Simulation summary

r²SCAN run on Al6TeO12 (R-3, No. 148) finished: density = 4.64 g/cm³, energy relative to the most stable decomposition products = 138 meV per atom, cohesive energy = 5.78 eV atom⁻¹
r²SCAN run on Sr2NiRhIn4 (Amm2) finished: number of electrons in occupied 5p states per In atom = 2.4, occupied In 5p band center relative to the Fermi level = -2.48 eV